DFT results

orthorhombic Na2UO4 (space group Pccn, orthorhombic) | r²SCAN | principal EFG component Vzz at the Na site -1.19 ×10²¹ V/m² | asymmetry parameter of the electric field gradient at Na 0.62 | absolute value of the nuclear quadrupole coupling constant of sodium 2.98 MHz | highest-frequency Na NQR line 1.58 MHz | principal EFG component Vzz at the U site 44.8 ×10²¹ V/m² | asymmetry parameter of the electric field gradient at U 0.26
tetragonal Fe2Sc3B2N3 (space group I4/mmm, tetragonal) | r²SCAN | principal EFG component Vzz at the Fe site -0.15 ×10²¹ V/m² | asymmetry parameter of the electric field gradient at Fe 0.00 | principal EFG component Vzz at the B site -1.18 ×10²¹ V/m² | asymmetry parameter of the electric field gradient at B 0.00 | absolute value of the nuclear quadrupole coupling constant of boron 1.16 MHz | highest-frequency B NQR line 0.581 MHz
hexagonal KZnSb (space group P-6m2, hexagonal) | r2SCAN+rVV10 | principal EFG component Vzz at the K site -0.95 ×10²¹ V/m² | asymmetry parameter of the electric field gradient at K 0.00 | absolute value of the nuclear quadrupole coupling constant of potassium 1.39 MHz | highest-frequency K NQR line 0.696 MHz | principal EFG component Vzz at the Zn site 11.2 ×10²¹ V/m² | asymmetry parameter of the electric field gradient at Zn 0.00
orthorhombic Sc6Cu5Ge (space group Immm, orthorhombic) | r²SCAN | principal EFG component Vzz at the Ge site 0.97 ×10²¹ V/m² | asymmetry parameter of the electric field gradient at Ge 0.34 | absolute value of the nuclear quadrupole coupling constant of germanium 4.59 MHz | highest-frequency Ge NQR line 0.758 MHz
orthorhombic Cs2CeInBr6 (space group Pmmn, orthorhombic) | r2SCAN+U | principal EFG component Vzz at the Cs site -2.34 ×10²¹ V/m² | asymmetry parameter of the electric field gradient at Cs 0.77 | absolute value of the nuclear quadrupole coupling constant of cesium 0.194 MHz | highest-frequency Cs NQR line 0.039 MHz | principal EFG component Vzz at the In site 1.55 ×10²¹ V/m² | asymmetry parameter of the electric field gradient at In 0.81
tetragonal ZnGa2 (space group I4/mmm, tetragonal) | r²SCAN | principal EFG component Vzz at the Zn site -0.03 ×10²¹ V/m² | principal EFG component Vzz at the Ga site 0.31 ×10²¹ V/m² | asymmetry parameter of the electric field gradient at Ga 0.00 | absolute value of the nuclear quadrupole coupling constant of gallium 1.28 MHz | highest-frequency Ga NQR line 0.639 MHz
tetragonal Sr2SmCu2NbO8 (space group I4/mcm, tetragonal) | r2SCAN+U | principal EFG component Vzz at the Sr site 1.39 ×10²¹ V/m² | asymmetry parameter of the electric field gradient at Sr 0.30 | absolute value of the nuclear quadrupole coupling constant of strontium 10.2 MHz | highest-frequency Sr NQR line 1.69 MHz | principal EFG component Vzz at the Cu site -12.1 ×10²¹ V/m² | asymmetry parameter of the electric field gradient at Cu 0.00
triclinic TlYSn2Cl8 (space group P-1, triclinic) | r2SCAN+rVV10 | principal EFG component Vzz at the Tl site -9.79 ×10²¹ V/m² | asymmetry parameter of the electric field gradient at Tl 0.57 | principal EFG component Vzz at the Y site -3.34 ×10²¹ V/m² | asymmetry parameter of the electric field gradient at Y 0.37 | principal EFG component Vzz at the Sn site -14.3 ×10²¹ V/m² | asymmetry parameter of the electric field gradient at Sn 0.18
LaPt4CuGa2 (space group R-3m) | r²SCAN | principal EFG component Vzz at the La site -9.52 ×10²¹ V/m² | asymmetry parameter of the electric field gradient at La 0.00 | absolute value of the nuclear quadrupole coupling constant of lanthanum 47.4 MHz | highest-frequency La NQR line 10.2 MHz | principal EFG component Vzz at the Cu site -0.66 ×10²¹ V/m² | asymmetry parameter of the electric field gradient at Cu 0.00
TaVP (space group P-62m) | r²SCAN | principal EFG component Vzz at the Ta site 14.2 ×10²¹ V/m² | asymmetry parameter of the electric field gradient at Ta 0.49 | absolute value of the nuclear quadrupole coupling constant of tantalum 1085 MHz | highest-frequency Ta NQR line 227 MHz | principal EFG component Vzz at the V site 1.20 ×10²¹ V/m² | asymmetry parameter of the electric field gradient at V 0.49
tetragonal YCo2BP (space group I4mm, tetragonal) | r²SCAN | principal EFG component Vzz at the B site 1.43 ×10²¹ V/m² | asymmetry parameter of the electric field gradient at B 0.00 | absolute value of the nuclear quadrupole coupling constant of boron 1.40 MHz | highest-frequency B NQR line 0.701 MHz | principal EFG component Vzz at the P site 2.04 ×10²¹ V/m² | asymmetry parameter of the electric field gradient at P 0.00
tetragonal Ga2SiSe (space group I-42d, tetragonal) | r²SCAN | principal EFG component Vzz at the Se site 0.29 ×10²¹ V/m² | asymmetry parameter of the electric field gradient at Se 0.00